Simulation summary

r2SCAN with independent particles and HSE06's gap run on Cu2MgSiTe3Se (space group Cm) finished: spread of the onset of absorption between polarisations = 0.06 eV, electronic permittivity by independent particles = 8.17, limiting solar efficiency of a film 30 nm thick = 9.8 %, absorption coefficient at 589 nm = 4.50 per μm